First-principles data

Task: estimate the r2SCAN result for In$_2$Y (No. 74).
Answer: energy above hull 30 meV/atom, cohesive energy 3.53 eV/atom, states at Fermi level 0.58 per eV per atom, unenhanced Sommerfeld coefficient 4.08 mJ/(mol K²) and density 6.88 g/cm³

Q: What does r2SCAN give for AuPdV (No. 107)?
A: The energy above hull is 25 meV/atom, the cohesive energy is 4.30 eV/atom, the states at Fermi level is 0.42 per eV per atom, the unenhanced Sommerfeld coefficient is 3.00 mJ/(mol K²), the density is 12.61 g/cm³ and the formation energy with spin-orbit coupling is -0.244 eV/atom.

Q: What does PET-MAD, harmonic, on a structure that the potential relaxed and DFT didn't give for Zn$_3$La$_2$P$_4$ (No. 31)?
A: The ratio of the lowest phonon gap's upper edge to its lower (1 if there is no gap) by a learned potential is 1.03, the zero-point energy by a learned potential is 33.0 meV per atom and the vibrational entropy at 298 K by a learned potential is 300.6 J/(mol K).

Q: What does r2SCAN give for AgSeF6 (Fm-3m)?
A: The energy above hull is 74 meV/atom, the cohesive energy is 2.89 eV/atom, the states at Fermi level is 0.16 per eV per atom, the unenhanced Sommerfeld coefficient is 2.96 mJ/(mol K²) and the density is 3.51 g/cm³.

Q: What does r2SCAN+rVV10 give for YMo6Te8 (R-3)?
A: The energy above hull is 45 meV/atom, the cohesive energy is 4.48 eV/atom, the states at Fermi level is 0.55 per eV per atom, the unenhanced Sommerfeld coefficient is 19.5 mJ/(mol K²), the density is 7.64 g/cm³ and the formation energy with spin-orbit coupling is -0.450 eV/atom.

Task: estimate the r2SCAN result for ScRh2Si3 (I4/mmm).
Answer: energy above hull 75 meV/atom, cohesive energy 5.66 eV/atom, states at Fermi level 0.38 per eV per atom, unenhanced Sommerfeld coefficient 5.34 mJ/(mol K²) and density 5.83 g/cm³

Q: What does r2SCAN give for Fe$_{10}$ZrSi$_2$ (No. 71)?
A: The energy above hull is 37 meV/atom, the cohesive energy is 4.95 eV/atom, the states at Fermi level is 0.53 per eV per atom, the unenhanced Sommerfeld coefficient is 16.4 mJ/(mol K²) and the density is 7.21 g/cm³.

Q: What does r2SCAN give for GaCoLa (No. 62)?
A: The energy above hull is 89 meV/atom, the cohesive energy is 4.20 eV/atom, the states at Fermi level is 0.59 per eV per atom, the unenhanced Sommerfeld coefficient is 4.20 mJ/(mol K²) and the density is 7.38 g/cm³.